{"compound": "Pd8SnGe2", "space_group": "C2/m", "method": "r2SCAN", "energy above hull (E_hull) [meV/atom]": 34, "atomisation energy per atom [eV atom⁻¹]": 4.44, "DOS(EF) [per eV per atom]": 0.37, "band value of the electronic specific heat coefficient [mJ/(mol K²)]": 9.7, "mass density [g/cc]": 10.78, "formation energy per atom including spin-orbit coupling [eV atom⁻¹]": -0.453}
{"compound": "monoclinic WTiSiGe3(100) surface", "space_group": "C2", "system": "10.5 Å thick", "method": "PBEsol+DMFT", "Sommerfeld coefficient γ [mJ/(mol K²)]": 8.058}
{"compound": "trigonal Pd2Te3", "space_group": "P-3m1", "method": "r2SCAN+rVV10", "energy above hull (E_hull) [meV/atom]": 13, "atomisation energy per atom [eV atom⁻¹]": 3.63, "DOS(EF) [per eV per atom]": 0.51, "band value of the electronic specific heat coefficient [mJ/(mol K²)]": 6.00, "mass density [g/cc]": 8.52, "formation energy per atom including spin-orbit coupling [eV atom⁻¹]": -0.338}
{"compound": "orthorhombic La2Mg4RuIr", "space_group": "Amm2", "method": "r2SCAN", "energy above hull (E_hull) [meV/atom]": 23, "atomisation energy per atom [eV atom⁻¹]": 3.85, "DOS(EF) [per eV per atom]": 0.76, "band value of the electronic specific heat coefficient [mJ/(mol K²)]": 14.24, "mass density [g/cc]": 6.00, "formation energy per atom including spin-orbit coupling [eV atom⁻¹]": -0.327}
{"compound": "tetragonal Hf2FeCoIr2Ga2", "space_group": "P-4m2", "method": "r2SCAN", "energy above hull (E_hull) [meV/atom]": 128, "atomisation energy per atom [eV atom⁻¹]": 5.87, "DOS(EF) [per eV per atom]": 0.30, "band value of the electronic specific heat coefficient [mJ/(mol K²)]": 5.60, "mass density [g/cc]": 13.94, "formation energy per atom including spin-orbit coupling [eV atom⁻¹]": -0.620}
{"compound": "monoclinic ScNi3Si2", "space_group": "C2/m", "method": "r2SCAN, quasi-harmonic to first order, at constant pressure, with the electrons' part, if any", "Cp(300 K) from r2SCAN [J/(mol K)]": 135.6}
{"compound": "cubic TaFe", "space_group": "Pm-3m", "method": "PBEsol+DMFT", "Sommerfeld coefficient γ [mJ/(mol K²)]": 17.374}
{"compound": "Ti2Fe2Ir2ZnSi", "space_group": "P4mm", "method": "r2SCAN, harmonic", "r2SCAN vibrational entropy at 298 K [J/(mol K)]": 204.0, "highest optical phonon frequency at the Gamma point calculated with r2SCAN without LO/TO splitting [cm⁻¹]": 416, "softest unstable phonon frequency calculated with the r2SCAN functional (negative, or 0 if there is none) [cm⁻¹]": 0, "min ω_opt(Γ) (r2SCAN, < 0 if imaginary) [cm⁻¹]": 146, "average phonon frequency (r2SCAN) [cm⁻¹]": 231, "zero-point energy (r2SCAN) [meV/atom]": 42.9}
{"compound": "monoclinic Ru2CuAl6", "space_group": "C2/c", "method": "PBEsol+DMFT", "Sommerfeld coefficient γ [mJ/(mol K²)]": 10.035}
{"compound": "Au2Zn", "space_group": "I4/mmm", "method": "r2SCAN", "energy above hull (E_hull) [meV/atom]": 7, "atomisation energy per atom [eV atom⁻¹]": 2.94, "DOS(EF) [per eV per atom]": 0.25, "band value of the electronic specific heat coefficient [mJ/(mol K²)]": 1.74, "mass density [g/cc]": 15.64, "formation energy per atom including spin-orbit coupling [eV atom⁻¹]": -0.172}
{"compound": "rhombohedral NiIn2GeO6", "space_group": "R3", "method": "r2SCAN+U", "heat capacity at constant volume (50 K) [J/(mol K)]": 23, "heat capacity at constant volume (100 K) [J/(mol K)]": 71, "heat capacity at constant volume (200 K) [J/(mol K)]": 148, "heat capacity at constant volume (298 K) [J/(mol K)]": 190, "heat capacity at constant volume (600 K) [J/(mol K)]": 231, "heat capacity at constant volume (1000 K) [J/(mol K)]": 243}
{"compound": "tetragonal SrRh2Sn2", "space_group": "I4/mmm", "method": "PBEsol+DMFT", "Sommerfeld coefficient γ [mJ/(mol K²)]": 4.615}